Calculated properties

Ti7W5 (Cmmm, #65) / PET-OMat-S (machine-learned potential) / cell volume V 397.6 Å³ / number of formula units Z 2
CdI2-type hafnium disulfide / optB88-vdW / volume of the unit cell 66.98 Å³ / number of atoms in the cell 3
La2SnS4 (I-42d, #122) / r²SCAN+rVV10 / cell volume V (Z = 4) 665.0 Å³
HfPtNiGa (P-6m2, #187) / r²SCAN / unit cell volume 125.2 Å³ / number of atoms in the cell 8 / volume per atom 15.65 Å³
CaMg4Zn (Pmma) / r²SCAN / conventional cell volume (Z = 2) 288.1 Å³ / volume per atom 24.01 Å³
double perovskite Sr2DyRuO6 / r²SCAN / unit cell volume (20 atoms) 273.6 Å³
tin (P-62m, #189) / PBEsol / cell volume V (9 atoms) 236.5 Å³
Al4GeO8 (C2/m, #12) / SevenNet-l3i5 (machine-learned potential) / conventional cell volume (Z = 2) 265.3 Å³
palladium sulfide (P42/mmc, #131) / PET-OMAD-S (machine-learned potential) / volume of the unit cell (Z = 2) 73.40 Å³ / volume per atom 18.35 Å³
CaMgTeSe (R3m) / r²SCAN+rVV10 / unit cell volume (hexagonal axes, 48 atoms) 1241 Å³
Li4TaCo3O8 (R-3m) / PBEsol / volume of the unit cell (hexagonal axes, 48 atoms) 430.8 Å³
TiMoCN (R3m, #160) / r²SCAN / conventional cell volume (hexagonal axes, Z = 3) 120.0 Å³ / volume per atom 9.997 Å³
niobium trialuminide (P4/mmm, #123) / PBEsol / cell volume V (Z = 1) 65.55 Å³
Ti3Fe4Ga (P4/mmm) / PET-OMat-S (machine-learned potential) / cell volume V (8 atoms) 101.2 Å³
FePt3Ga (C2/c, #15) / PBEsol / cell volume V (Z = 4) 285.2 Å³ / volume per atom 14.26 Å³
tantala (I4/mmm, #139) / PBEsol / unit cell volume 261.1 Å³ / number of formula units Z 2